Nb2Ru3 in I4/mmm | PBEsol+DMFT | Sommerfeld parameter γ 13.095 mJ/(mol K²)